DFT results

compound; case; functional; median MFP of heat-carrying phonons [nm]; median phonon group velocity (heat-carrying modes) [km s⁻¹]; median lifetime of heat-carrying phonons [ps]
C-type lanthanum oxide; at 600 K; DFT (r2SCAN); 44; 2.5; 13